Computed values

Crystal, Symmetry, Method, Result
orthorhombic GaSc2B2P4N, Imm2, DFT (PBEsol), volume of the unit cell 313.1 Å³; number of formula units Z 2; volume per atom 15.65 Å³
orthorhombic Ca23CuSn4O32, Amm2, r2SCANh, volume of the unit cell 1700 Å³; number of atoms in the cell 120; volume per atom 14.17 Å³
LaAlSn, P-6m2, HSE06 hybrid DFT, volume of the unit cell 79.44 Å³; number of formula units Z 1
WC-type MoP, -, vdW-DF-cx, volume of the unit cell 28.52 Å³; number of formula units Z 1
monoclinic Ge5SiP6, Cm, PBE+D3(BJ), volume of the unit cell 470.7 Å³; number of formula units Z 2
tetragonal IrPtSi2, P4/mmm, DFT (PBEsol), volume of the unit cell (4 atoms) 54.44 Å³
zinc-blende GaP, F-43m, optB88-vdW, volume of the unit cell (8 atoms) 170.6 Å³
trigonal CaGa2Si2, P-3m1, HSE06 hybrid DFT, volume of the unit cell (5 atoms) 105.5 Å³